Simulation summary

compound & space group & theory & result \\
\hline
tetragonal Sr₂HfTiO₆ & I4/m, #87 & MACE-MPA-0 (machine-learned potential) & unit cell volume 261.7 Å³; number of atoms in the cell 20 \\
rhombohedral Co₂FeOsO₆ & R3, #146 & r²SCAN+U & unit cell volume (hexagonal axes) 311.7 Å³; number of atoms in the cell 30 \\
tetragonal TaPd₂In & P4/mmm, #123 & r²SCAN+rVV10 & unit cell volume (Z = 1) 66.63 Å³; volume per atom 16.66 Å³ \\
hexagonal Ni₃Al & P6₃/mmc, #194 & r²SCAN & unit cell volume 88.00 Å³; number of atoms in the cell 8 \\
tetragonal Ca₂IrZn₃Ga₄ & P-4m2, #115 & r²SCAN & unit cell volume 184.9 Å³; number of formula units Z 1 \\
4H-Ge & P6₃/mmc, #194 & DFT-LDA & unit cell volume 180.9 Å³; number of atoms in the cell 8 \\
Hg3Zn2Se5 & R3m & r²SCAN & unit cell volume (hexagonal axes) 801.2 Å³; number of formula units Z 3 \\
Ta3Si4As2 & C222 & PET-OMat-S (machine-learned potential) & unit cell volume 277.8 Å³; number of atoms in the cell 18 \\
tetragonal Ta₃Pb & I-42m, #121 & HISS & unit cell volume 630.2 Å³; number of atoms in the cell 32; volume per atom 19.70 Å³ \\
wurtzite BN & - & non-SCC DFTB (tight binding) & unit cell volume 25.48 Å³; number of formula units Z 2 \\
orthorhombic Sn₄As₃S & Cmmm, #65 & GGA-PBEsol & unit cell volume (16 atoms) 372.8 Å³ \\
TiPt3Al & C2/c & r²SCAN & unit cell volume 299.6 Å³; number of atoms in the cell 20 \\
filled skutterudite PrFe₄P₁₂ & - & B3LYP & unit cell volume 492.0 Å³; number of formula units Z 2 \\
orthorhombic LiGaS₂ & - & r²SCAN & unit cell volume 321.1 Å³; number of atoms in the cell 16 \\
orthorhombic perovskite KNbO₃ & - & HSE & unit cell volume 129.6 Å³; number of formula units Z 2; volume per atom 12.96 Å³ \\
Mo3Hg & Pm-3n & PET-OMat-S (machine-learned potential) & unit cell volume (Z = 2) 133.5 Å³; volume per atom 16.68 Å³ \\
orthorhombic IrB₂ & Pmmn, #59 & r²SCAN & unit cell volume (Z = 2) 57.48 Å³ \\
tetragonal TiNbC₂ & P4/mmm, #123 & WC & unit cell volume (4 atoms) 42.22 Å³ \\
Ba3Zn3In2 & Cmcm & r²SCAN & unit cell volume 997.8 Å³; number of atoms in the cell 32 \\
tetragonal CrPt₂Cd & P4/mmm, #123 & GGA-PBEsol & unit cell volume 60.29 Å³; number of formula units Z 1; volume per atom 15.07 Å³ \\
tetragonal MnPdGa₂ & P4/mmm, #123 & r²SCAN & unit cell volume (Z = 1) 57.36 Å³; volume per atom 14.34 Å³ \\
tetragonal KAlH₄ & I-4m2, #119 & GGA-PBE & unit cell volume 193.2 Å³; number of atoms in the cell 12 \\
orthorhombic PdNi₂AuIn₂ & Cmmm, #65 & r²SCAN & unit cell volume 213.0 Å³; number of formula units Z 2 \\
orthorhombic K₂CuTaSe₄ & Fddd, #70 & r²SCAN & unit cell volume 1890 Å³; number of formula units Z 8 \\
hexagonal Ta₂PtAl₃ & P6₃/mmc, #194 & GGA-PBEsol & unit cell volume (12 atoms) 183.1 Å³ \\
tetragonal SrZnAsF & P4/nmm, #129 & r²SCAN+rVV10 & unit cell volume 150.6 Å³; number of formula units Z 2 \\
tetragonal VGeO₄ & I4₁md, #109 & HSE & unit cell volume (Z = 4) 227.6 Å³ \\
rhombohedral Pb₃GeSi₆ & R3m, #160 & GGA-PBE & unit cell volume (hexagonal axes) 813.7 Å³; number of atoms in the cell 30 \\
orthorhombic YScN₂ & Imma, #74 & PET-OMat-S (machine-learned potential) & unit cell volume (Z = 8) 421.7 Å³ \\
trigonal BaGaSiH & P-3m1, #164 & r²SCAN & unit cell volume (8 atoms) 167.1 Å³ \\
hexagonal BaAu₂Cd₃ & P6/mmm, #191 & r²SCAN & unit cell volume 148.0 Å³; number of formula units Z 1 \\
tetragonal NiCuAl₂ & P4/mmm, #123 & GGA-PBEsol & unit cell volume 49.01 Å³; number of formula units Z 1 \\